DFT results

We ran r2SCAN+rVV10 on the monoclinic NiTaCs₂S₄(001) surface (C2/c) and found that its γ_surf is 0.19 J/m^2.